Simulation summary

DFT (r2SCAN) predicts that TiKS2 (R3m) has a formation energy from the elements of -1.58 eV per atom.